crystal; symmetry; theory; result
Co5MoZr6; Cmmm, no. 65; r2SCAN; "unit cell volume (Z = 2) 404.2 Å³; volume per atom 16.84 Å³"
C4MoTa4; I4/m, no. 87; SCAN+rVV10; "conventional cell volume 211.2 Å³; number of atoms in the cell 18; volume per atom 11.73 Å³"